Simulation summary

Calculations on tetragonal V3Cr2 (#139) with SevenNet-0 (machine-learned potential) yield a heat of formation of -0.11 eV per atom. Calculations on trigonal CaMg2Hf9N3 (#164) with SCAN (remark: doubtful: it includes the strain energy of another functional's geometry) yield a heat of formation of -0.61 eV per atom. Calculations on Fe4SnSe3S2 (P21/m) with r2SCAN+rVV10 yield a heat of formation of -0.40 eV per atom. With DFT-r2SCAN, we obtain for cubic WRh7 (#225) a heat of formation of -0.11 eV per atom. With DFT-r2SCAN, we obtain for hexagonal MnPdAs (#189) a heat of formation of -0.43 eV per atom. With DFT-r2SCAN, we obtain for Al3CP3ON6 (P-6) a heat of formation of -1.06 eV per atom. Calculations on tetragonal MgIr4Zn2Sn (#123) with DFT-r2SCAN yield a heat of formation of -0.28 eV per atom. Calculations on orthorhombic K2AgAu (#63) with DFT-r2SCAN yield a heat of formation of -0.18 eV per atom. With DFT-r2SCAN, we obtain for hexagonal InTaSe2 (#187) a heat of formation of -0.75 eV per atom. With DFT-r2SCAN, we obtain for Ra2YbRuO6 (Fm-3m) a heat of formation of -2.58 eV per atom. With DFT-HSE06, we obtain for β-K3AlF6 a heat of formation of -3.29 eV per atom. Measurements on K3AlF6 (I41/a) find a formation enthalpy of -3358.1 kJ/mol, or -3.4804 eV/atom. With DFT-r2SCAN, we obtain for MgZnTe2 (Pna21) a heat of formation of -0.80 eV per atom.